Simulation summary

Calculations on YIrSb [Pnma] with r2SCAN yield a B_0 of 136 GPa.